Calculations on Sn₄SbAs₃ [Pm-3m] with SCAN (remark: doubtful: it includes the strain energy of another functional's geometry) yield an E_mix (ref. SnAs and SnSb, both Fm-3m) of 33.90 meV/atom.